First-principles data

| Formula | Space group | Theory | Remark | Result |
|---|---|---|---|---|
| In4PSb3 | R3m | PBEsol | - | cell volume (hexagonal axes) 773.1 Å³; number of formula units Z 3 |
| Sr3Sb2Te2S4 | R-3m | r2SCAN+rVV10 | - | volume of the unit cell (hexagonal axes, Z = 3) 945.1 Å³ |
| LaCuSi3 | Fmm2 | r²SCAN | - | unit cell volume 355.4 Å³; number of formula units Z 4; volume per atom 17.77 Å³ |
| CaAuH3 | R3m | SG4 | - | volume of the unit cell (hexagonal axes, 15 atoms) 178.3 Å³ |
| MgZrRhAl | F-43m | r²SCAN | - | volume of the conventional unit cell (16 atoms) 265.6 Å³ |
| Na3ReO5 | P3_121 | r²SCAN | - | cell volume (27 atoms) 354.2 Å³; volume per atom 13.12 Å³ |
| Mg6ZnGa | P4/mmm | PET-OMat-S (machine-learned potential) | - | volume of the conventional unit cell 163.0 Å³; number of formula units Z 1; volume per atom 20.38 Å³ |
| ordered NaLiS0.5Se0.5 | P4mm | WC | - | cell volume V (6 atoms) 112.7 Å³ |
| La3AsNS | P2_1/m | r2SCAN+rVV10 | - | cell volume V 328.2 Å³; number of atoms in the cell 12 |
| Sn2TiSe6 | R-3 | rVV10 | doubtful: it relaxed to a cell whose proportions differ from the given one's by over 8% | cell volume (hexagonal axes, Z = 3) 691.2 Å³ |
| NaGeN | P6_3mc | r²SCAN | - | unit cell volume 85.26 Å³; number of formula units Z 2 |
| Sr2MgGa3 | Cm | HSE06 | - | unit cell volume 307.3 Å³; number of formula units Z 2; volume per atom 25.61 Å³ |
| Mo6IrAl | P4/mmm | r²SCAN | - | cell volume V (8 atoms) 122.0 Å³ |
| Ag2Cu3Al5 | C2/m | PET-OMat-S (machine-learned potential) | - | unit-cell volume (20 atoms) 310.1 Å³ |
| Sc4Ir5Ga | P4/mmm | r²SCAN | - | unit cell volume (Z = 1) 159.9 Å³; volume per atom 15.99 Å³ |
| W3Co2Al | Fd-3m | r²SCAN | - | conventional cell volume (96 atoms) 1301 Å³; volume per atom 13.55 Å³ |
| InGa5PAs5 | Cm | PBE | - | unit cell volume 579.4 Å³; number of formula units Z 2 |
| wolframite-type ScNbO4 | P2/c | r²SCAN | - | unit-cell volume 139.7 Å³; number of formula units Z 2 |
| AgIn3Sb2Te2 | C2 | r2SCAN+rVV10 | - | unit cell volume 547.5 Å³; number of atoms in the cell 16; volume per atom 34.22 Å³ |
| RbOsCl6 | P4/nmm | r2SCAN+rVV10 | - | unit cell volume (Z = 2) 458.2 Å³; volume per atom 28.64 Å³ |
| SiC | Imm2 | GFN1-xTB (tight binding) | - | unit cell volume (8 atoms) 97.06 Å³; volume per atom 12.13 Å³ |
| PtPdNi2 | Pmmm | PET-OMat-S (machine-learned potential) | - | unit cell volume 53.01 Å³; number of formula units Z 1; volume per atom 13.25 Å³ |
| Co9O10 | P-1 | r2SCAN+U | - | unit cell volume 183.7 Å³; number of formula units Z 1; volume per atom 9.670 Å³ |
| Ga4Ge4TeS3 | Pm | PET-OMat-S+D3(BJ) (machine-learned potential) | - | unit cell volume (12 atoms) 285.8 Å³ |